Simulation summary

crystal & symmetry & functional & result \\
\hline
Zr2AsSe6 & C2/m & r2SCAN+rVV10 & atomic volume 25 Å³/atom \\
RuAl(110) [Pm-3m]/ZrW2(110) [Fd-3m] & - & r2SCAN+rVV10 & interfacial work of separation 5.07 J/m2; shortest interfacial contact distance 2.54 Å; contact potential across the interface 0.68 eV \\